1. rubidium strontium bismuth oxide RbSr2BiO5 in Immm: DFT (r2SCAN) E_f -2.11 eV atom⁻¹
2. SrAu3 in Pnma: DFT (r2SCAN) E_f -0.61 eV atom⁻¹
3. strontium calcium indium arsenide SrCa2In2As4 in P1, P1-type ordering: DFT (PBEsol) E_f -0.78 eV atom⁻¹
4. Sc2S2Se in Immm: hybrid DFT (HSE06) E_f -2.09 eV atom⁻¹
5. barium scandium tin sulfide Ba2Sc2SnS6 in P-1: DFT (r2SCAN) E_f -1.96 eV atom⁻¹
6. VLaI5O16 in P2_1/c: MS2 E_f -1.05 eV atom⁻¹
7. strontium silver bismuth selenide SrAgBiSe3 in P2_1/m: SevenNet-0+D3(BJ) (machine-learned potential) E_f -0.89 eV atom⁻¹
8. BaFe(SeO4)2 in P-1: r2SCAN+U E_f -1.51 eV atom⁻¹
9. lithium ruthenium sulfide LiRuS3 in R-3: vdW-DF (remark: doubtful: it includes the strain energy of another functional's geometry) E_f -0.62 eV atom⁻¹
10. yttrium molybdenum nitride Y2MoN4 in Fd-3m: DFT (r2SCAN) E_f -1.20 eV atom⁻¹
11. neodymium ytterbium sulfide NdYbS3 in Cmcm: DFT (r2SCAN) E_f -2.23 eV atom⁻¹
12. neodymium copper germanide NdCu2Ge2 in I4/mmm: DFT (r2SCAN) E_f -0.59 eV atom⁻¹
13. Eu2O5C in Cmcm: DFT (r2SCAN) E_f -2.63 eV atom⁻¹
14. platinum tungsten oxide PtW8O23 in P1: hybrid DFT (HSE06) E_f -1.95 eV atom⁻¹
15. ZrNb2Fe5 in R3m: DFT (r2SCAN) E_f -0.05 eV atom⁻¹
16. Y-Co-Sn compound YCo2Sn2 in P2_1/m: DFT (r2SCAN) E_f -0.20 eV atom⁻¹